| crystal | space group | case | functional | remark | result |
|---|---|---|---|---|---|
| AlAs on GaAs(001) with H incorporated interstitially at the interface | - | incorporated dose: 1.56x10^14 at/cm2 | r2SCAN | a nearly equal site gives another shift | segregation energy (from the interior of GaAs) -0.07 eV; segregation energy (from the interior of AlAs) 0.02 eV; partition energy (inside AlAs less inside GaAs) -0.09 eV; shift of the band offsets (AlAs less GaAs) -0.09 eV |
| Te2SO7 | Pmn21, no. 31 | O 1s, reference: IrO2, in space group 136 | r2SCAN | - | binding energy from the valence band top 529.40 eV; binding energy shift -0.60 eV; initial state part of the shift -2.45 eV; screening part of the shift 1.85 eV |